Computed values

We ran r2SCAN meta-GGA on La3GaO (space group Pm-3m) and found that its volume of the unit cell (Z = 1) is 125.4 Å³. We ran PET-OMat-S (machine-learned potential) on TaSi4C5 (space group P3m1) and found that its conventional cell volume (Z = 1) is 112.5 Å³. When W6Nb5MoPt4 (space group I-42m) is calculated with DFT (PBEsol), the unit cell volume (32 atoms) is 509.3 Å³. When cubic MoC (space group Fm-3m) is calculated with r2SCAN meta-GGA, the volume of the unit cell is 82.88 Å³, the number of atoms in the cell is 8 and the volume per atom is 10.36 Å³. When VFeBi (space group P63/mmc) is calculated with HSE12 (remark: doubtful: the cell isn't fully relaxed), the unit cell volume (6 atoms) is 116.2 Å³. When antiperovskite Ti3TlN is calculated with r2SCAN meta-GGA, the conventional cell volume (5 atoms) is 74.45 Å³. We ran r²SCAN+U on PrCrTeO6 (space group P-31c) and found that its unit cell volume is 238.1 Å³ and its number of formula units Z is 2. We ran r2SCAN meta-GGA on BaGa2As2O7 (space group R32) and found that its volume of the conventional unit cell (hexagonal axes, Z = 3) is 622.4 Å³. When TiMn4ZnGa2 (space group I41/amd) is calculated with DFT (PBEsol), the cell volume is 400.3 Å³ and the number of formula units Z is 4. When ScAu5 (space group F-43m) is calculated with r2SCAN meta-GGA, the cell volume V is 450.7 Å³, the number of formula units Z is 4 and the volume per atom is 18.78 Å³. When AlB2-type HfB2 (space group P6/mmm) is calculated with DFT (PBEsol), the volume of the conventional unit cell is 29.19 Å³, the number of formula units Z is 1 and the volume per atom is 9.731 Å³. When wurtzite AlAs (space group P63mc) is calculated with SG4, the unit cell volume is 90.96 Å³ and the number of atoms in the cell is 4.